When InAl2P2As (Cm) is calculated with DFT-LDA, the formation energy is -0.4 eV/atom. We ran r²SCAN on AlZn3Pt4Sr2 (P-4m2) and found that its formation energy is -0.8 eV/atom. We ran r²SCAN+U on a randomly mixed alloy of Sr0.4Ca0.6Ni4O8 (R-3m) and found that its formation energy is -1.3 eV/atom. We ran WC on ordered Ge0.625Si0.375 (Amm2) (remark: doubtful: it includes the strain energy of another functional's geometry) and found that its formation energy is 0.0 eV/atom. When BaLaCuS3 (Pnma) is calculated with r²SCAN, the formation energy is -2.0 eV/atom. We ran r²SCAN on LaPtGe (I41md) and found that its formation energy is -1.2 eV/atom. We ran GGA-PBEsol on Co3AlNi4 (P2/m) and found that its formation energy is -0.1 eV/atom. We ran HSE on InMg2Pt3 (P4/mmm) and found that its formation energy is -0.8 eV/atom. In the lab, ZnNa2O2 (phase not stated) shows a formation enthalpy of -1.63 eV/atom (298 K). When ZnNa2O2 (P21/c) is calculated with r²SCAN, the formation energy is -1.5 eV/atom. Experiment gives GaMg2 (P-62c) a formation enthalpy of -35.1 kJ/mol, or -0.12126 eV/atom (referred to solid Mg and solid Ga). We ran SevenNet-0 (machine-learned potential) on GaMg2 (C2/m) and found that its formation energy is -0.1 eV/atom. When NaV2Br8 (C2/m) is calculated with r²SCAN+U+rVV10, the formation energy is -1.0 eV/atom. As measured, LuC2 (I4/mmm) has a formation enthalpy of -117 kJ/mol, or -0.404 eV/atom (298 K). We ran LAK on CaC2-type LuC2 and found that its formation energy is -0.2 eV/atom. When Hf3VO8 (R-3m) is calculated with GGA-PBEsol, the formation energy is -3.2 eV/atom. We ran GGA-PBEsol on MoCs2Cl4IBr (I4mm) and found that its formation energy is -1.4 eV/atom. When Cu2CsI3 (Cmcm) is calculated with BLYP (remark: it relaxed far from the starting structure), the formation energy is -0.7 eV/atom. When WSn3Se8 (R-3m) is calculated with rev-vdW-DF2, the formation energy is -0.3 eV/atom. When MgCdO2 (R-3m) is calculated with r²SCAN, the formation energy is -2.1 eV/atom. When PaLi2I6 (P-31c) is calculated with r²SCAN+rVV10, the formation energy is -1.3 eV/atom. When KN3 (I4/mcm) is measured, the formation enthalpy is -0.33 kcal/mol. When KN3 (R-3m) is calculated with MS2 (remark: doubtful: it includes the strain energy of another functional's geometry), the formation energy is 0.0 eV/atom. When Rh2ZrHfAs2 (P-4m2) is calculated with GGA-PBEsol, the formation energy is -1.0 eV/atom. We ran r²SCAN on Nb2O9C2 (C2/m) and found that its formation energy is -2.2 eV/atom. When Sn2Zn3PtNi (P63/mmc) is calculated with r²SCAN, the formation energy is -0.3 eV/atom. When NaNi2AtO6 (R3) is calculated with r²SCAN+U, the formation energy is -0.9 eV/atom. When CuPtRh6 (C2/m) is calculated with MACE-MPA-0 (machine-learned potential), the formation energy is 0.0 eV/atom. When Sc2Cr3Ge4 (P21/c) is calculated with r²SCAN, the formation energy is -0.5 eV/atom. We ran r²SCAN+rVV10 on Ba3Sb2F (Cmcm) and found that its formation energy is -2.0 eV/atom. When Au3Ti2 (P4/nmm) is calculated with DFT-LDA (remark: doubtful: it includes the strain energy of another functional's geometry), the formation energy is -0.5 eV/atom. We ran r²SCAN+rVV10 on Sn2PaNa3Se6 (C2/m) and found that its formation energy is -1.2 eV/atom. We ran r²SCAN+U on Fe4BaSb2O12 (I4/m) and found that its formation energy is -1.9 eV/atom. We ran r²SCAN on ordered Na0.75Li0.25H (Cmmm) and found that its formation energy is -0.3 eV/atom. When Re2Sr2BaO9 (R-3m) is calculated with r²SCAN, the formation energy is -2.5 eV/atom. We ran HSEsol on Cs2SiAs2 (P42/mcm) and found that its formation energy is -0.5 eV/atom.